Calculated properties

Calculations on monoclinic Gd₂MoO₆ (gap: HSE06, wavelength: 589, thickness: 500) with r2SCAN+U yield a calculated Kane energy parameter of the lowest vertical band-to-band transition of 0.00 eV.
With r2SCAN, we obtain for ZnMnO3 (R-3) a calculated Kane energy parameter of the lowest vertical band-to-band transition of 0.18 eV.